Calculated properties

Task: estimate the r2SCAN meta-GGA result for CaGaNO (space group Pca21).
Answer: cell volume (Z = 4) 224.8 Å³ and volume per atom 14.05 Å³

Q: What does r²SCAN+D4 give for dysprosium orthovanadate (space group I4$_{1}$/amd)?
A: The conventional cell volume is 315.8 Å³ and the number of atoms in the cell is 24.

Q: What does SevenNet-l3i5 (machine-learned potential) give for SrPt2Ag3 (space group P6/mmm)?
A: The volume of the unit cell (Z = 1) is 126.1 Å³.

Task: estimate the AM05 result for YNiSi (space group P$\bar{6}$m2).
Answer: unit cell volume 51.60 Å³, number of atoms in the cell 3 and volume per atom 17.20 Å³

Task: estimate the PBE0 result for MgY2ZrN4 (space group I-42m).
Answer: unit cell volume (Z = 2) 259.5 Å³

Q: What does MACE-MPA-0 (machine-learned potential) give for InGa3N2AsP (space group Cm)?
A: The cell volume (Z = 2) is 281.7 Å³ and the volume per atom is 17.61 Å³.

Task: estimate the r²SCAN+U result for PbMn$_{2}$O$_{6}$ (space group P$\bar{3}$1m).
Answer: unit-cell volume (9 atoms) 96.48 Å³ and volume per atom 10.72 Å³

Q: What does PBE+D3(BJ) give for stannic sulfide (space group P6$_{3}$/mmc)?
A: The unit cell volume (Z = 2) is 132.8 Å³.